When Sn2Ba5Sb (I4/mcm, no. 140) is calculated with r²SCAN, the number of electrons outside the atoms per formula unit is 0.20.
When PdMg5 (P-62m, no. 189) is calculated with r²SCAN, the number of electrons outside the atoms per formula unit is 2.12.
We ran r²SCAN on ZnNiSc4 (F-43m, no. 216) and found that its number of electrons outside the atoms per formula unit is 0.43.
We ran r²SCAN on Ag2Ba6S (P21/c, no. 14) and found that its number of electrons outside the atoms per formula unit is 0.21.
When Ca2BN (C2/m) is calculated with r²SCAN+rVV10, the number of electrons outside the atoms per formula unit is 0.33.
We ran r²SCAN on Ba6MgAu2 (Immm) and found that its number of electrons outside the atoms per formula unit is 0.24.